{"compound": "manganese disulfate", "space_group": "P-3, no. 147", "method": "r2SCAN+U+rVV10", "crystal density [g/cm^3]": 3.21, "formation energy with respect to competing phases [meV/atom]": 24}
{"compound": "Pb3Sr", "space_group": "Pm-3m, no. 221", "method": "r2SCAN", "crystal density [g/cm^3]": 9.382, "mean NN distance [Å]": 3.540, "lattice parameter along the a axis [Å]": 5.007, "average distance from the Sr site to its 12 nearest neighbors [Å]": 3.540}
{"compound": "Sc3CrO6", "space_group": "R-3", "method": "r2SCAN", "crystal density [g/cm^3]": 4.14, "formation energy with respect to competing phases [meV/atom]": -6, "E_coh [eV/atom]": 6.77}
{"compound": "amorphous In54Zn29Al11Ga6 oxide", "method": "r2SCAN+rVV10", "remark": "a learned potential made the glass", "mass per unit volume [g/cm^3]": 6.101, "Young's modulus of elasticity [GPa]": 102.164, "⟨CN_cation⟩": 5.024, "mean bond distance [Å]": 2.067, "formation energy [eV/atom]": -1.893}
{"compound": "Ag2TeSO6", "space_group": "Cm, no. 8", "method": "r2SCAN+D3(BJ)", "crystal density [g/cm^3]": 5.029, "mean NN distance [Å]": 1.775, "lattice parameter along the a axis [Å]": 6.136, "b-axis lattice constant [Å]": 7.637, "c-axis length [Å]": 7.243, "angle between the a and c axes of the conventional cell [°]": 113.5}
{"compound": "V7IrO16", "space_group": "Imm2, no. 44", "method": "r2SCAN", "crystal density [g/cm^3]": 5.54, "E_coh [eV/atom]": 5.97}
{"compound": "AgCaAsS4", "space_group": "I-4, no. 82", "method": "HSE06", "crystal density [g/cm^3]": 2.936, "mean NN distance [Å]": 2.307, "lattice parameter along the a axis [Å]": 6.557, "c-axis length [Å]": 9.237, "average distance from the Ca site to its 4 nearest neighbors [Å]": 2.766}
{"compound": "a-TiO2–Bi2O3 (85.7 mol% TiO2, 14.3 mol% Bi2O3)", "method": "r2SCAN+rVV10", "remark": "a learned potential made the glass", "volumetric mass density [g/cm^3]": 5.44}